Simulation summary

| Crystal | Symmetry | Functional | Remark | Result |
|---|---|---|---|---|
| UOICl | R3m | r²SCAN+rVV10 | - | unit cell volume (hexagonal axes) 296.0 Å³; number of formula units Z 3 |
| WBiO4 | I4_1/a | PET-OMat-S (machine-learned potential) | - | unit cell volume (Z = 4) 333.8 Å³ |
| HoB12H12 | C2/c | r2SCAN | - | unit cell volume 1018 Å³; number of formula units Z 4 |
| MgZn3S3Se | Amm2 | PET-OMAD-S (machine-learned potential) | - | unit cell volume 333.0 Å³; number of formula units Z 2; volume per atom 20.81 Å³ |
| UAt4 | C2/m | r²SCAN+rVV10 | - | unit cell volume (20 atoms) 931.6 Å³; volume per atom 46.58 Å³ |
| SrLa2Fe6Si6 | I4/mmm | r2SCAN | - | unit cell volume 519.6 Å³; number of formula units Z 2 |
| LiCoMnF6 | R3 | r²SCAN+U | - | unit cell volume (hexagonal axes) 305.9 Å³; number of formula units Z 3 |
| Sr2ScMnO5F | Pmmm | PBEsol | not the ground state | unit cell volume (Z = 1) 121.5 Å³; volume per atom 12.15 Å³ |
| ReTiS4 | R3m | rev-vdW-DF2 | - | unit cell volume (hexagonal axes, 18 atoms) 322.3 Å³ |
| KNbO3 | R-3 | PBEsol | - | unit cell volume (hexagonal axes) 449.2 Å³; number of atoms in the cell 30 |
| Na4AgCl5 | R-3m | PBEsol | - | unit cell volume (hexagonal axes, Z = 3) 646.7 Å³; volume per atom 21.56 Å³ |
| Ti2AuZnSb3 | Cm | r²SCAN+rVV10 | - | unit cell volume 1128 Å³; number of atoms in the cell 56 |
| AlSc6InN8 | C2/m | LDA | - | unit cell volume 344.5 Å³; number of atoms in the cell 32 |
| MgTiPtZn | F-43m | PET-OMat-S (machine-learned potential) | - | unit cell volume (16 atoms) 254.4 Å³ |
| LiNbO3-type LiTaO3 | - | PBE | - | unit cell volume (hexagonal axes, Z = 6) 321.1 Å³ |
| ordered InAs0.25P0.75 | P-43m | PBE | - | unit cell volume 217.6 Å³; number of atoms in the cell 8 |
| SmTaN2 | Pnma | r2SCAN | - | unit cell volume 209.8 Å³; number of atoms in the cell 16; volume per atom 13.11 Å³ |
| CoNiZn2 | P4/mmm | optB88-vdW | - | unit cell volume 47.56 Å³; number of formula units Z 1 |
| WMoS3Se | P3m1 | GFN1-xTB (tight binding) | doubtful: it relaxed to a cell whose proportions differ from the given one's by over 8% | unit cell volume 106.4 Å³; number of formula units Z 1 |
| PbAl | R-3m | EAM (force field) | - | unit cell volume (hexagonal axes, Z = 3) 148.9 Å³; volume per atom 24.82 Å³ |
| HfTaSi | Ima2 | N12 | - | unit cell volume 203.5 Å³; number of atoms in the cell 12 |
| Ir2PtNi | P4/mmm | rVV10 | - | unit cell volume 57.07 Å³; number of formula units Z 1; volume per atom 14.27 Å³ |
| FeAuSe2 | I-42d | r²SCAN+rVV10 | - | unit cell volume (16 atoms) 370.4 Å³; volume per atom 23.15 Å³ |
| WS3 | Cmcm | PBE | - | unit cell volume 695.1 Å³; number of formula units Z 4 |
| chalcopyrite CuInS2 | - | optPBE-vdW | - | unit cell volume (Z = 4) 355.2 Å³ |
| Sc4RhIn | P4/mmm | r2SCAN | - | unit cell volume (6 atoms) 127.5 Å³ |
| Sn2PtS6 | C2/m | PET-OMat-S+D3(BJ) (machine-learned potential) | - | unit cell volume 372.9 Å³; number of formula units Z 2 |
| Co3NiCu6 | C2 | SevenNet-0 (machine-learned potential) | - | unit cell volume 226.5 Å³; number of formula units Z 2 |
| TlFe2F7 | Ima2 | r²SCAN+U | - | unit cell volume (40 atoms) 581.2 Å³; volume per atom 14.53 Å³ |
| bcc K | - | LDA | - | unit cell volume (2 atoms) 117.0 Å³ |
| TaTi4W5 | P4/mmm | LDA | - | unit cell volume (Z = 1) 153.5 Å³ |
| Hf3NbCN3 | Amm2 | PBEsol | - | unit cell volume (16 atoms) 182.2 Å³ |